We ran r²SCAN+D3(BJ)-ATM on Ga₃Mg₃PdPt₂ (P31m) and found that its near-Fermi-level density of states (DOS, window half-width ≈ 0.4 eV) is 0.306 states/eV per atom.
We ran PBEsol on a neutral Ag vacancy in AgCuO2 (P63/mmc) (32-atom cell) and found that its near-Fermi-level density of states (DOS, window half-width ≈ 0.4 eV) is 0.649 states/eV per atom, its spin polarization near the Fermi level is 16.77 %, its total spin moment per cell is 10.44 μ_B and its largest single-site spin moment (m_max) is 0.625 μ_B.
When ZrTl3Cd3 (R-3m) (1 + 1 superlattice) is calculated with PBEsol, the near-Fermi-level density of states (DOS, window half-width ≈ 0.4 eV) is 0.359 states/eV per atom.
When CrPt4 (P-1) (-3.6% biaxial strain in the (100) plane) is calculated with MGGAC, the near-Fermi-level density of states (DOS, window half-width ≈ 0.4 eV) is 1.021 states/eV per atom and the largest single-site spin moment (m_max) is 3.116 μ_B.
When Ag₂GaO₄ (I4₁/a) is calculated with PBEsol, the near-Fermi-level density of states (DOS, window half-width ≈ 0.4 eV) is 0.498 states/eV per atom and the highest zone-center phonon frequency of the computed cell is 561.4 cm-1.
When Co₃Fe₅ (R-3m) is calculated with PBEsol, the near-Fermi-level density of states (DOS, window half-width ≈ 0.4 eV) is 0.683 states/eV per atom, the spin polarization near the Fermi level is -34.24 % and the largest single-site spin moment (m_max) is 2.740 μ_B.
When the point defect Y_{Sn} in MnSn₂ (I4/mcm) (1 in 16) is calculated with r2SCAN, the near-Fermi-level density of states (DOS, window half-width ≈ 0.4 eV) is 0.569 states/eV per atom, the spin polarization near the Fermi level is -29.85 %, the total spin moment per cell is 27.71 μ_B and the largest single-site spin moment (m_max) is 3.840 μ_B.
When the point defect Si_{O} in CuO (P4₂/mmc) (1 in 16) is calculated with MGGAC, the near-Fermi-level density of states (DOS, window half-width ≈ 0.4 eV) is 0.508 states/eV per atom.
When W3SiO8 (Immm) is calculated with WC, the near-Fermi-level density of states (DOS, window half-width ≈ 0.4 eV) is 0.294 states/eV per atom.
When Bi substituting for Sn in La3Ir2PtSn3 (P31m) (1 in 9) is calculated with HSE06, the near-Fermi-level density of states (DOS, window half-width ≈ 0.4 eV) is 0.325 states/eV per atom.
When MgO₄Ru (Pnc2) (-0.8% biaxial strain in the (001) plane) is calculated with SCAN, the near-Fermi-level density of states (DOS, window half-width ≈ 0.4 eV) is 0.636 states/eV per atom.
We ran LDA on P₃S₂TeY₆ (C2/m) and found that its near-Fermi-level density of states (DOS, window half-width ≈ 0.4 eV) is 0.345 states/eV per atom.